DFT results

## half-Heusler ScPtSb (space group F-43m), temperature: 300, grain: 50
Boltzmann equation in r²SCAN results
lattice thermal conductivity (κxx + κyy + κzz)/3 at 300 K (r2SCAN, BTE): 12.23 W/m-K
lattice thermal conductivity along the least conductive direction at 300 K (BTE, r2SCAN): 12.23 W/m-K
max-to-min anisotropy ratio of the phonon thermal conductivity at 300 K from r²SCAN BTE calculations: 1.00
mean fractional phonon linewidth at T = 300 K from r²SCAN Boltzmann transport calculations: 0.63 %
relative coherence contribution to the lattice thermal conductivity at 300 K (BTE, r2SCAN): 0.49 %
isotropically averaged lattice contribution to the thermal conductivity for a crystallite size of 50 nm at 300 K (DFT, r2SCAN): 5 W/m-K

## LiGaTeS (space group Pna21), temperature: 300
Boltzmann equation in r²SCAN+rVV10 results
lattice thermal conductivity (κxx + κyy + κzz)/3 at 300 K (r2SCAN, BTE): 5.04 W/m-K
lattice thermal conductivity along the least conductive direction at 300 K (BTE, r2SCAN): 4.35 W/m-K
max-to-min anisotropy ratio of the phonon thermal conductivity at 300 K from r²SCAN BTE calculations: 1.30
mean fractional phonon linewidth at T = 300 K from r²SCAN Boltzmann transport calculations: 1.31 %
relative coherence contribution to the lattice thermal conductivity at 300 K (BTE, r2SCAN): 1.78 %

## rosiaite-type CaSb2O6, temperature: 300
Boltzmann equation in r²SCAN results
lattice thermal conductivity (κxx + κyy + κzz)/3 at 300 K (r2SCAN, BTE): 13.15 W/m-K
lattice thermal conductivity along the least conductive direction at 300 K (BTE, r2SCAN): 6.13 W/m-K
max-to-min anisotropy ratio of the phonon thermal conductivity at 300 K from r²SCAN BTE calculations: 2.71
mean fractional phonon linewidth at T = 300 K from r²SCAN Boltzmann transport calculations: 0.90 %
relative coherence contribution to the lattice thermal conductivity at 300 K (BTE, r2SCAN): 2.00 %

## Ca2Mn3O8 (space group R-3m), temperature: 300
Boltzmann equation in r²SCAN results
remark: without scattering by spins
lattice thermal conductivity (κxx + κyy + κzz)/3 at 300 K (r2SCAN, BTE): 20.49 W/m-K
lattice thermal conductivity along the least conductive direction at 300 K (r2SCAN): 16.0 W/m-K
max-to-min anisotropy ratio of the phonon thermal conductivity at 300 K from r²SCAN BTE calculations: 1.42

## ScAsSe3 (space group R3m), temperature: 300
Boltzmann equation in r²SCAN+rVV10 results
lattice thermal conductivity (κxx + κyy + κzz)/3 at 300 K (r2SCAN, BTE): 2.19 W/m-K
lowest directional κL at 300 K (r2SCAN+vdW): 0.91 W/m-K
max-to-min anisotropy ratio of the phonon thermal conductivity at 300 K from r²SCAN BTE calculations: 3.14
average frequency-normalised phonon broadening at 300 K from r2SCAN including dispersion interactions: 4.8 %
relative coherence contribution to the lattice thermal conductivity at 300 K (BTE, r2SCAN): 9.87 %

## ZnGa2GeN4 (space group Pmn21), temperature: 300, grain: 20
Boltzmann equation in r²SCAN results
lattice thermal conductivity (κxx + κyy + κzz)/3 at 300 K (r2SCAN, BTE): 91.38 W/m-K
lattice thermal conductivity along the least conductive direction at 300 K (BTE, r2SCAN): 89.28 W/m-K
max-to-min anisotropy ratio of the phonon thermal conductivity at 300 K from r²SCAN BTE calculations: 1.07
mean fractional phonon linewidth at T = 300 K from r²SCAN Boltzmann transport calculations: 0.44 %
relative coherence contribution to the lattice thermal conductivity at 300 K (BTE, r2SCAN): 0.25 %
isotropically averaged lattice contribution to the thermal conductivity for a crystallite size of 20 nm at 300 K (DFT, r2SCAN): 9.6 W/m-K